Calculated properties

ScLiZnAl in #216
functional: hybrid DFT (HSE06)
cell volume V: 259.7 Å³
number of atoms in the cell: 16